ordered Ba$_{0.25}$Sr$_{0.75}$MnO$_3$ [P$\bar{6}$m2, hexagonal] / r²SCAN+U and HSE06 (remark: signs depend on the cell's orientation) / piezoelectric charge coefficient d22 0.8 pC/N
GeS2 [I-42d] / r²SCAN (remark: signs depend on the cell's orientation) / piezoelectric charge coefficient d14 -0.1 pC/N / piezoelectric charge coefficient d36 12.2 pC/N
Pb4Zr3TiO12 [Pm] / r²SCAN (remark: signs depend on the cell's orientation) / piezoelectric charge coefficient d11 -78.7 pC/N / piezoelectric charge coefficient d12 15.1 pC/N / piezoelectric charge coefficient d13 51.6 pC/N / piezoelectric charge coefficient d15 7.0 pC/N / piezoelectric charge coefficient d24 73.7 pC/N / piezoelectric charge coefficient d26 -55.3 pC/N
GaAs$_3$O$_9$ [Cc, monoclinic] / r²SCAN (remark: signs depend on the cell's orientation) / piezoelectric charge coefficient d11 -0.1 pC/N / piezoelectric charge coefficient d12 0.8 pC/N / piezoelectric charge coefficient d13 0.1 pC/N / piezoelectric charge coefficient d15 0.1 pC/N / piezoelectric charge coefficient d24 -4.4 pC/N / piezoelectric charge coefficient d26 1.3 pC/N
NaLi$_2$AsO$_4$ [Pmn2$_1$, orthorhombic] / r²SCAN (remark: signs depend on the cell's orientation) / piezoelectric charge coefficient d15 4.4 pC/N / piezoelectric charge coefficient d24 14.7 pC/N / piezoelectric charge coefficient d31 7.2 pC/N / piezoelectric charge coefficient d32 -0.5 pC/N / piezoelectric charge coefficient d33 -9.8 pC/N
Hg$_3$AsSe$_4$Br [P6$_3$mc, hexagonal] / r²SCAN+rVV10 and r²SCAN (remark: signs depend on the cell's orientation) / piezoelectric charge coefficient d15 0.3 pC/N / piezoelectric charge coefficient d31 -0.6 pC/N / piezoelectric charge coefficient d33 6.5 pC/N
MgHg2CdSe4 [I-42m] / r²SCAN+rVV10 and r²SCAN (remark: signs depend on the cell's orientation) / piezoelectric charge coefficient d14 17.4 pC/N / piezoelectric charge coefficient d36 13.5 pC/N
Li$_2$B$_3$O$_4$F$_3$ [P2$_1$2$_1$2$_1$, orthorhombic] / r²SCAN (remark: signs depend on the cell's orientation) / piezoelectric charge coefficient d14 1.4 pC/N / piezoelectric charge coefficient d25 -8.0 pC/N / piezoelectric charge coefficient d36 -8.6 pC/N
GaSiAsTe [P3m1, trigonal] / r²SCAN+rVV10 and r²SCAN (remark: signs depend on the cell's orientation) / piezoelectric charge coefficient d15 8.9 pC/N / piezoelectric charge coefficient d22 -1.4 pC/N / piezoelectric charge coefficient d31 0.5 pC/N / piezoelectric charge coefficient d33 1.5 pC/N
Sr$_3$La(CN$_2$)$_2$F$_5$ [Cm, monoclinic] / r²SCAN (remark: signs depend on the cell's orientation) / piezoelectric charge coefficient d31 0.7 pC/N / piezoelectric charge coefficient d32 -1.7 pC/N / piezoelectric charge coefficient d33 1.6 pC/N / piezoelectric charge coefficient d35 -0.9 pC/N
GeSiON$_2$ [P2$_1$, monoclinic] / r²SCAN (remark: signs depend on the cell's orientation) / piezoelectric charge coefficient d14 1.7 pC/N / piezoelectric charge coefficient d16 -3.5 pC/N / piezoelectric charge coefficient d21 -0.9 pC/N / piezoelectric charge coefficient d22 1.3 pC/N / piezoelectric charge coefficient d23 0.1 pC/N / piezoelectric charge coefficient d25 0.9 pC/N
Ba$_4$Sb$_2$O [I4mm, tetragonal] / r²SCAN+rVV10 and r²SCAN (remark: signs depend on the cell's orientation) / piezoelectric charge coefficient d15 7.8 pC/N / piezoelectric charge coefficient d31 -4.9 pC/N / piezoelectric charge coefficient d33 17.0 pC/N